Task: estimate the r2SCAN+rVV10 shifted to the HSE06 gap result for Ba₆BiSb₂P [#14].
Answer: refractive index at 62° from [001] at a wavelength of 589 nm 3.73, refractive index n at 27° from [100] (λ = 589 nm) 3.76 and refractive index along the b axis at 589 nm 3.97

Task: estimate the r2SCAN+rVV10 shifted to the HSE06 gap result for K₂NdSmS₄ [#10].
Answer: index of refraction at 589 nm for light polarized perpendicular to the ab-plane 2.18, refractive index along the b axis at 589 nm 2.33 and refractive index at 589 nm for light polarized along a 2.33

Q: What does r2SCAN shifted to the HSE06 gap give for magnesium ultraphosphate [#14]?
A: The refractive index along the b axis at 589 nm is 1.53, the n(589 nm) nearly ⊥ ab is 1.55 and the refractive index n at 5° from [100] (λ = 589 nm) is 1.57.

Task: estimate the r2SCAN shifted to the HSE06 gap result for K₄LaPu₃O₁₂ [#139].
Answer: real part of the refractive index at 589 nm with the electric field perpendicular to c 2.28 and refractive index at 589 nm for light polarized along c 2.27

Q: What does r2SCAN shifted to the HSE06 gap give for K₃Tb₂YO₆ [#12]?
A: The index of refraction at 589 nm for light polarized perpendicular to the ab-plane is 1.78, the refractive index at 589 nm for light polarized along a is 1.86 and the refractive index along the b axis at 589 nm is 1.86.

Task: estimate the r2SCAN+rVV10 shifted to the HSE06 gap result for Mg(O₂)F₂ [#12].
Answer: refractive index n at 31° from [100] (λ = 589 nm) 1.34, principal refractive index at 589 nm (29° from b) 1.38 and refractive index at 11° from [001] at a wavelength of 589 nm 1.49

Q: What does r2SCAN+U shifted to the HSE06 gap give for GdY₃Fe₄O₁₂ [#6]?
A: The refractive index along the b axis at 589 nm is 2.24, the refractive index at 589 nm for light polarized along a is 2.27 and the refractive index at 589 nm for light polarized along c is 2.29.

Q: What does r2SCAN+rVV10 shifted to the HSE06 gap give for copper(II) tetrafluoroborate [#12]?
A: The refractive index at 44° from [001] at a wavelength of 589 nm is 1.35, the refractive index along the b axis at 589 nm is 1.36 and the refractive index n at 37° from [100] (λ = 589 nm) is 1.43.

Q: What does r2SCAN+rVV10 shifted to the HSE06 gap give for BaMg₂P₂ [#70]?
A: The refractive index at 589 nm for light polarized along a is 3.11, the refractive index along the b axis at 589 nm is 3.23 and the refractive index at 589 nm for light polarized along c is 2.98.

Task: estimate the r2SCAN shifted to the HSE06 gap result for weberite Na₂CuGaF₇.
Answer: n(589 nm) nearly ⊥ ab 1.40, refractive index along the b axis at 589 nm 1.40 and refractive index n at 3° from [100] (λ = 589 nm) 1.43

Q: What does r2SCAN+rVV10 shifted to the HSE06 gap give for GdAg₃Cl₆ [#5]?
A: The refractive index at 32° from [001] at a wavelength of 589 nm is 1.92, the refractive index along the b axis at 589 nm is 1.94 and the refractive index n at 12° from [100] (λ = 589 nm) is 1.94.

Q: What does r2SCAN+U+rVV10 shifted to the HSE06 gap give for ordered CoBr₁.₅Cl₀.₅ [#25]?
A: The refractive index at 589 nm for light polarized along a is 1.91, the refractive index along the b axis at 589 nm is 1.95 and the refractive index at 589 nm for light polarized along c is 1.90.

Q: What does r2SCAN+U shifted to the HSE06 gap give for Cd6FeO8 [I4/mmm]?
A: The real part of the refractive index at 589 nm with the electric field perpendicular to c is 2.58 and the refractive index at 589 nm for light polarized along c is 2.18.

Q: What does r2SCAN shifted to the HSE06 gap give for Ba₂TiTaS₆ [#166]?
A: The real part of the refractive index at 589 nm with the electric field perpendicular to c is 3.23 and the refractive index at 589 nm for light polarized along c is 2.00.

Q: What does r2SCAN+rVV10 shifted to the HSE06 gap give for Sb₂Te₂O₇ [#12]?
A: The refractive index at 16° from [001] at a wavelength of 589 nm is 2.15, the refractive index along the b axis at 589 nm is 2.21 and the refractive index n at 27° from [100] (λ = 589 nm) is 2.45.

Q: What does PBEsol give for V₁₂Cr₂FeRu [#139] (remark: doubtful: two programs disagree under PBEsol)?
A: The refractive index at a wavelength of 589 nm is 3.680, the imaginary part of the refractive index at 589 nm is 4.232, the refractive index at a wavelength of 193 nm is 0.816 and the imaginary part of the refractive index at 193 nm is 2.385.